First-principles data

r2SCAN predicts that Ba2(O2)F6 in P-1 has an elastic modulus c24 of -14.5 GPa, an elastic modulus c25 of -1.4 GPa, an elastic modulus c26 of 1.9 GPa, an elastic modulus c34 of -11.5 GPa, an elastic modulus c35 of -0.2 GPa and an elastic modulus c36 of -0.3 GPa.

r2SCAN gives Pt6Ge5 in P21/m, monoclinic an elastic modulus c46 of 0.5 GPa.

r2SCAN gives Cu2HgSnSeS3 in Cm, monoclinic an elastic modulus c44 of 30.8 GPa, an elastic modulus c55 of 32.3 GPa, an elastic modulus c66 of 14.4 GPa, an elastic modulus c15 of -0.8 GPa, an elastic modulus c25 of 0.7 GPa and an elastic modulus c35 of -0.1 GPa.

r2SCAN gives V3Cr2Ru in P4/mmm, tetragonal an elastic modulus c11 of 353 GPa, an elastic modulus c12 of 78.4 GPa, an elastic modulus c13 of 77.2 GPa, an elastic modulus c33 of 375 GPa, an elastic modulus c44 of 70.4 GPa and an elastic modulus c66 of 79.5 GPa.

r2SCAN gives LaGa3(BO3)4 in R32, rhombohedral an elastic modulus c11 of 341 GPa, an elastic modulus c12 of 212 GPa, an elastic modulus c13 of 113 GPa, an elastic modulus c33 of 222 GPa, an elastic modulus c44 of 56.1 GPa and an elastic modulus c14 of 16.1 GPa.

r²SCAN+rVV10 gives Pb(AsF6)F in P-1, triclinic an elastic modulus c44 of 22.7 GPa, an elastic modulus c55 of 17.9 GPa, an elastic modulus c66 of 14.8 GPa, an elastic modulus c14 of 0.0 GPa, an elastic modulus c15 of 0.2 GPa and an elastic modulus c16 of -4.9 GPa.

r2SCAN predicts that NiRhIr in C2/m, monoclinic has an elastic modulus c44 of 164 GPa, an elastic modulus c55 of 103 GPa, an elastic modulus c66 of 179 GPa, an elastic modulus c15 of 11.7 GPa, an elastic modulus c25 of 2.0 GPa and an elastic modulus c35 of -62.6 GPa.

r2SCAN predicts that laurionite (Pb(OH)Cl) has an elastic modulus c11 of 52.5 GPa, an elastic modulus c12 of 26.1 GPa, an elastic modulus c13 of 22.2 GPa, an elastic modulus c22 of 56.5 GPa, an elastic modulus c23 of 21.8 GPa and an elastic modulus c33 of 50.9 GPa.

r²SCAN+rVV10 gives C10H20Br2GeS4 in P2/c, monoclinic an elastic modulus c11 of 18.7 GPa, an elastic modulus c12 of 7.2 GPa, an elastic modulus c13 of 10.2 GPa, an elastic modulus c22 of 18.7 GPa, an elastic modulus c23 of 9.4 GPa and an elastic modulus c33 of 14.3 GPa.

r2SCAN predicts that BaLa2MgO5 in Immm has an elastic modulus c11 of 218 GPa, an elastic modulus c12 of 53.0 GPa, an elastic modulus c13 of 89.2 GPa, an elastic modulus c22 of 219 GPa, an elastic modulus c23 of 59.1 GPa and an elastic modulus c33 of 207 GPa.

r2SCAN predicts that Pd2In3 in P-3m1, trigonal has an elastic modulus c11 of 157 GPa, an elastic modulus c12 of 80.0 GPa, an elastic modulus c13 of 70.3 GPa, an elastic modulus c33 of 204 GPa, an elastic modulus c44 of 42.5 GPa and an elastic modulus c14 of -1.7 GPa.

r²SCAN+rVV10 gives V3WSe8 in Cm, monoclinic an elastic modulus c44 of 52.9 GPa, an elastic modulus c55 of 14.4 GPa, an elastic modulus c66 of 13.9 GPa, an elastic modulus c15 of 0.4 GPa, an elastic modulus c25 of -7.8 GPa and an elastic modulus c35 of -14.5 GPa.

r2SCAN predicts that La4TaN5 in I4 has an elastic modulus c16 of 2.4 GPa.

r2SCAN predicts that LiDyW2O8 in P2/c, monoclinic has an elastic modulus c11 of 201 GPa, an elastic modulus c12 of 62.6 GPa, an elastic modulus c13 of 82.1 GPa, an elastic modulus c22 of 117 GPa, an elastic modulus c23 of 64.6 GPa and an elastic modulus c33 of 201 GPa.

r2SCAN predicts that SrCa2TeO6 in P21/c, monoclinic has an elastic modulus c44 of 55.1 GPa, an elastic modulus c55 of 63.3 GPa, an elastic modulus c66 of 58.0 GPa, an elastic modulus c15 of -4.9 GPa, an elastic modulus c25 of -11.8 GPa and an elastic modulus c35 of 19.1 GPa.

r2SCAN predicts that Mo3AlB4 in Pmmm, orthorhombic has an elastic modulus c11 of 540 GPa, an elastic modulus c12 of 185 GPa, an elastic modulus c13 of 151 GPa, an elastic modulus c22 of 495 GPa, an elastic modulus c23 of 161 GPa and an elastic modulus c33 of 444 GPa.

r²SCAN+U predicts that Ca2AlWO6 in P21/c, monoclinic has an elastic modulus c46 of 5.5 GPa.

r²SCAN+rVV10 predicts that C7H5CuN4S in P21/c, monoclinic has an elastic modulus c11 of 43.1 GPa, an elastic modulus c12 of 9.4 GPa, an elastic modulus c13 of 8.6 GPa, an elastic modulus c22 of 25.7 GPa, an elastic modulus c23 of 13.7 GPa and an elastic modulus c33 of 26.8 GPa.

r2SCAN predicts that PdRhIrS4 in Imma has an elastic modulus c44 of 33.0 GPa, an elastic modulus c55 of 34.0 GPa and an elastic modulus c66 of 23.7 GPa.

r²SCAN+rVV10 gives In2Sn2S5 in C2/m, monoclinic an elastic modulus c11 of 34.6 GPa, an elastic modulus c12 of 28.4 GPa, an elastic modulus c13 of 20.8 GPa, an elastic modulus c22 of 72.7 GPa, an elastic modulus c23 of 39.7 GPa and an elastic modulus c33 of 93.5 GPa.

r2SCAN predicts that rock-salt TbP has an elastic modulus c11 of 216 GPa, an elastic modulus c12 of 28.8 GPa and an elastic modulus c44 of 50.8 GPa.

r²SCAN+rVV10 gives C6H2K2N2O4 in Pnma, orthorhombic an elastic modulus c44 of 11.7 GPa, an elastic modulus c55 of -0.4 GPa and an elastic modulus c66 of 5.6 GPa.

r2SCAN gives BaAu10Bi in Pmmm, orthorhombic an elastic modulus c44 of 17.4 GPa, an elastic modulus c55 of 27.6 GPa and an elastic modulus c66 of 30.1 GPa.

r²SCAN and PBEsol+U predicts that Ba3V2O3S4 in P63, hexagonal has an elastic modulus c11 of 72.5 GPa, an elastic modulus c12 of 41.3 GPa, an elastic modulus c13 of 31.6 GPa, an elastic modulus c33 of 90.3 GPa and an elastic modulus c44 of 23.0 GPa.

r2SCAN predicts that K2ZnSb(SH)S3 in P-1, triclinic has an elastic modulus c11 of 58.4 GPa, an elastic modulus c12 of 11.2 GPa, an elastic modulus c13 of 9.8 GPa, an elastic modulus c22 of 36.7 GPa, an elastic modulus c23 of 11.3 GPa and an elastic modulus c33 of 42.3 GPa.

r²SCAN+rVV10 gives Sn5GeSb4 in I4/mmm, tetragonal an elastic modulus c11 of 95.7 GPa, an elastic modulus c12 of 62.5 GPa, an elastic modulus c13 of 24.0 GPa, an elastic modulus c33 of 141 GPa, an elastic modulus c44 of 18.8 GPa and an elastic modulus c66 of 61.4 GPa.

r2SCAN predicts that BaSr2F7 in C2/m, monoclinic has an elastic modulus c46 of 2.8 GPa.

r2SCAN predicts that LaNiCuIn5 in Imm2, orthorhombic has an elastic modulus c11 of 122 GPa, an elastic modulus c12 of 55.0 GPa, an elastic modulus c13 of 41.5 GPa, an elastic modulus c22 of 138 GPa, an elastic modulus c23 of 64.4 GPa and an elastic modulus c33 of 108 GPa.

r²SCAN+rVV10 predicts that Ba4SiP4 in P42/nmc, tetragonal has an elastic modulus c11 of 67.2 GPa, an elastic modulus c12 of 40.7 GPa, an elastic modulus c13 of 24.3 GPa, an elastic modulus c33 of 83.9 GPa, an elastic modulus c44 of 17.8 GPa and an elastic modulus c66 of 34.9 GPa.

r2SCAN predicts that Li6Y(BO3)3 in P21/c, monoclinic has an elastic modulus c44 of 50.4 GPa, an elastic modulus c55 of 33.1 GPa, an elastic modulus c66 of 50.3 GPa, an elastic modulus c15 of 14.5 GPa, an elastic modulus c25 of -4.3 GPa and an elastic modulus c35 of 3.4 GPa.

r2SCAN predicts that TiCu7Al5 in Imm2, orthorhombic has an elastic modulus c44 of 65.2 GPa, an elastic modulus c55 of 82.2 GPa and an elastic modulus c66 of 75.4 GPa.

r2SCAN predicts that BaMgO2 in P4/nmm, tetragonal (remark: elastically unstable) has an elastic modulus c11 of 119 GPa, an elastic modulus c12 of 162 GPa, an elastic modulus c13 of 44.2 GPa, an elastic modulus c33 of 170 GPa, an elastic modulus c44 of 41.1 GPa and an elastic modulus c66 of 103 GPa.